GaTi2TaO8 [Pc] was studied in r2SCANh, where its total spin moment equals 0.00 μB per formula unit.

CoSrSb₂S₅ [I4/mcm, no. 140] was studied in r2SCAN meta-GGA, where its total magnetic moment equals 0.00 μB/formula unit.

Within GGA-PBE, V5CoAs3 [P63/mcm] is found to have a net moment of 0.01 μB per formula unit.

C₄H₂₄Cl₂N₈NiO₈S₄ [P1̄, no. 2] was studied in DFT-LDA (remark: another spin order may be lower), where its magnetic moment equals 2.00 μB/formula unit.

Ho-211 (CuHo₂BaO₅) was studied in RPBE (remark: in its own antiferromagnetic order; 4f moments left out), where its net magnetic moment per formula unit equals 0.00 μB.

Rb₂Th₄SbO₂₄As₅ [C2, no. 5] was studied in r2SCAN meta-GGA, where its magnetic moment equals 0.00 μB per formula unit.

Within r2SCAN+rVV10, K₂GeAs₂ [Ibam, no. 72] is found to have a total spin moment of 0.00 μB per formula unit.

CrVO3 [Ibca] was studied in r2SCAN+U (remark: the magnetic order is undecided), where its total magnetic moment per formula unit equals 3.0 μB.

Within MS2, GaVNi₂ [Fm3̄m, no. 225] is found to have a total spin moment of 0.00 μB/formula unit.

Within r2SCAN meta-GGA, As₂P₂S [Cmcm, no. 63] is found to have a total magnetic moment of 0.00 μB per formula unit.

Cs2CuPbF6 [Fm-3m] was studied in GGA-PBEsol (remark: other calculations of this phase find no net moment), where its magnetic moment per formula unit equals 1.00 μB.

Nb2SiAs [P63/mmc] was studied in r2SCAN meta-GGA, where its net moment equals 0.00 μB per formula unit.

Within r2SCAN meta-GGA, Hf₃Sr₈Ge₅O₂₄ [Pm3̄m, no. 221] is found to have a total magnetic moment of 0.00 μB/formula unit.

Within r2SCAN meta-GGA, Cu₂Ag₂Rb₃O₈ [P1̄, no. 2] is found to have a total spin moment per formula unit of 1.00 μB.

TiPdSr₂O₆ [C2/m, no. 12] was studied in r2SCAN meta-GGA, where its magnetic moment per formula unit equals 0.00 μB.

Within r2SCAN+rVV10, Sb₂O₃ [P2₁/c, no. 14] is found to have a magnetic moment per formula unit of 0.00 μB.

ThTe [Pm3̄m, no. 221] was studied in r2SCAN+rVV10, where its magnetic moment equals 0.00 μB/formula unit.

Within r2SCAN+U, Cr₂TlF₆ [C2, no. 5] is found to have a magnetic moment per formula unit of 0.00 μB.

NiCo₈Ag₂ [C2/m, no. 12] was studied in r2SCAN meta-GGA (remark: another spin order may be lower), where its net moment per formula unit equals 15.88 μB.

TaNiRuZn [F-43m] was studied in r2SCAN meta-GGA, where its total spin moment equals 0.43 μB per formula unit.

Within r2SCAN meta-GGA, Os₃TcZr₄ [Im3̄m, no. 229] is found to have a magnetic moment per formula unit of 0.00 μB.

Within TPSS, NiBaF₄ [Cmc2₁, no. 36] (remark: other calculations of this phase find no net moment) is found to have a total magnetic moment per formula unit of 2.00 μB.

Within r2SCANh, HgPbP₂Se₆ [P2₁, no. 4] is found to have a total magnetic moment per formula unit of 0.00 μB.

TiLiTl₂Cl₆ [P3̄m1, no. 164] was studied in TASK (remark: another spin order may be lower), where its total magnetic moment per formula unit equals 1.0 μB.

HfCrAgS₄ [Imma, no. 74] was studied in r2SCAN meta-GGA, where its total spin moment equals 0.00 μB per formula unit.

Within revTPSS, V₃Ta₂Si [P6₃/mmc, no. 194] is found to have a magnetic moment of 0.00 μB per formula unit.

Within PBE+U, NiCrTi₂O₆ [R3, no. 146] (remark: another spin order may be lower) is found to have a total spin moment per formula unit of 2.0 μB.

Within r2SCAN meta-GGA, AuRb [Cmcm, no. 63] is found to have a magnetic moment of 0.00 μB per formula unit.

SrTiNb2N5 [Pm] was studied in r2SCAN meta-GGA (remark: the magnetic order is undecided), where its total magnetic moment equals 0.54 μB per formula unit.

SnSc₂Te₃Se [R3m, no. 160] was studied in r2SCAN meta-GGA, where its total magnetic moment equals 0.00 μB per formula unit.

Within PBE+D3(BJ), ReTiSe₄ [P6̄m2, no. 187] is found to have a magnetic moment per formula unit of 0.44 μB.

C15 V₂Hf was studied in r2SCAN0 (remark: in its own antiferromagnetic order), where its magnetic moment equals 0.00 μB/formula unit.